Simulation summary

Crystal  Symmetry  Case  Method  Result
RbCuO  I4/mmm  temperature: 300  HSE  lattice thermal conductivity in its best direction at 300 K by the Boltzmann equation in HSE06 1.49 W/(m K); mean lattice thermal conductivity with one isotope of each element at 300 K by the Boltzmann equation in HSE06 1.47 W/(m K); share of the heat-carrying phonons' scattering that is by four-phonon collisions at 300 K by the Boltzmann equation in HSE06 12.8 %; free path beyond which half of the heat is carried at 300 K by the Boltzmann equation in HSE06 13.3 nm; lattice thermal conductivity along a at 300 K by the Boltzmann equation in HSE06 1.45 W/(m K); lattice thermal conductivity along b at 300 K by the Boltzmann equation in HSE06 1.45 W/(m K)
CdGa4Sb4Se  R3m  -  HSE  lattice thermal conductivity in its best direction at 300 K by the Boltzmann equation in HSE06 13.09 W/(m K)